DFT results

r²SCAN run on Sc₃SiB₄ in P6̄m2 finished: volume of the conventional unit cell (8 atoms) = 97.44 Å³, volume per atom = 12.18 Å³
r²SCAN run on Fe₂ThGe₂ in I4/mmm finished: cell volume (10 atoms) = 176.4 Å³